monoclinic Sc$_5$In$_3$ (C2/m, no. 12) / PBEsol / volume of the unit cell (Z = 4) 737.1 Å³
tetragonal ZrTiPd$_2$ (P4/mmm, no. 123) / MS-PBEl / unit cell volume 68.12 Å³ / number of atoms in the cell 4
cubic ZrZnCu$_4$ (F-43m, no. 216) / AM05 / cell volume (24 atoms) 321.1 Å³
HfZrO$_4$ (HZO) (I-4m2, no. 119) / PBEsol / cell volume (12 atoms) 168.6 Å³ / volume per atom 14.05 Å³